DFT (r2SCAN) predicts that NbGaSi (C2/c) has a conventional cell volume of 185.6 Å³ and a number of atoms in the cell of 12. CHGNet 0.3.0 (machine-learned potential) predicts that NbReSi (P-62m) has a unit cell volume (Z = 3) of 136.8 Å³.